| compound | space group | theory | local magnetic moment on Mn [Bohr magnetons] |
|---|---|---|---|
| BaLaMnSe4 | Cmcm, #63 | r²SCAN+rVV10 | 3.73 |